tetragonal Zr3Rh2Zn (P4/mmm)
functional: r2SCAN
electric field gradient (EFG) Vzz at rhodium nuclei: -3.72 ×10²¹ V/m²
η of the EFG at Rh: 0.00
electric field gradient (EFG) Vzz at zinc nuclei: 1.80 ×10²¹ V/m²
η of the EFG at Zn: 0.00
unsigned quadrupole coupling constant (QCC) of Zn: 5.30 MHz
Zn NQR frequency ν_NQR (highest line): 1.59 MHz

rhombohedral Li2KInCl6 (R-3)
functional: optB88-vdW
V/N: 26 A^3/atom

orthorhombic Nb5In (Cmmm), (131) facet
functional: r2SCAN
surface formation energy: 2.1 J m⁻²

amorphous SiO2/largely crystalline HfO2 with an oxide layer of 50% Ce and 50% Po
functional: r2SCAN
remark: a learned potential made the glass
change in thickness on adding the layer: 3.074 Å
E_form per cation w.r.t. crystalline oxide: 0.263 eV

monoclinic In2PaI4Cl2 (C2/m)
functional: r2SCAN+rVV10 shifted to the HSE06 gap
n at 589 nm along the indicatrix axis 22° from the crystallographic c axis: 2.08
index of refraction for b-polarized light (589 nm): 2.16
index of refraction at 14° to the a-axis for a wavelength of 589 nm: 2.16

amorphous 73.9In2O3–26.1SiO2 (mol%)
functional: r2SCAN+rVV10
remark: a learned potential made the glass
isochoric specific heat capacity from harmonic phonons at 100 K: 0.172 kJ/(kg K)
isochoric specific heat capacity from harmonic phonons at 150 K: 0.250 kJ/(kg K)
isochoric specific heat capacity from harmonic phonons at 200 K: 0.309 kJ/(kg K)
isochoric specific heat capacity from harmonic phonons at 250 K: 0.352 kJ/(kg K)
isochoric specific heat capacity from harmonic phonons at room temperature: 0.384 kJ/(kg K)
isochoric specific heat capacity from harmonic phonons at 400 K: 0.426 kJ/(kg K)

orthorhombic ordered Ba1.5Sr0.5Si (Pmc2_1), hole transport
functional: HSE06 + spin-orbit coupling
Seebeck coefficient (1e+18 cm⁻³ doping, 600 K): 550 uV/K
Seebeck coefficient (1e+19 cm⁻³ doping, 600 K): 410 uV/K
Seebeck coefficient (1e+20 cm⁻³ doping, 600 K): 230 uV/K
Seebeck coefficient (1e+21 cm⁻³ doping, 600 K): 111 uV/K

Ti4Au3Sn2 (C2/m)
functional: r2SCAN
electric field gradient (EFG) Vzz at tin nuclei: -20.1 ×10²¹ V/m²
η of the EFG at Sn: 0.65

half-Heusler TaFeSb (F-43m)
functional: r2SCAN
shear modulus: 99 GPa
modulus of elasticity in tension: 253 GPa

amorphous 66.7TiO2–24GeO2–9.3Nb2O5 (mol%)
functional: r2SCAN+rVV10
remark: a learned potential made the glass
isochoric specific heat capacity from harmonic phonons at 100 K: 0.223 kJ/(kg K)
isochoric specific heat capacity from harmonic phonons at 150 K: 0.350 kJ/(kg K)
isochoric specific heat capacity from harmonic phonons at 200 K: 0.451 kJ/(kg K)
isochoric specific heat capacity from harmonic phonons at 250 K: 0.529 kJ/(kg K)
isochoric specific heat capacity from harmonic phonons at room temperature: 0.587 kJ/(kg K)
isochoric specific heat capacity from harmonic phonons at 400 K: 0.664 kJ/(kg K)

film of P2_13 RuSi(110) on C2/m MgV2O6(001)
functional: r2SCAN+rVV10 with HSE06 band edges
valence-band edge of RuSi above that of MgV2O6: 3.24 eV
conduction-band edge of RuSi above that of MgV2O6: -0.05 eV

orthorhombic BaH2 (Pnma), free carriers (electrons)
functional: r2SCAN + spin-orbit coupling
Seebeck coefficient (1e+18 cm⁻³ doping, 900 K): -708 uV/K
Seebeck coefficient (1e+19 cm⁻³ doping, 900 K): -510 uV/K
Seebeck coefficient (1e+20 cm⁻³ doping, 900 K): -314 uV/K
Seebeck coefficient (1e+21 cm⁻³ doping, 900 K): -139 uV/K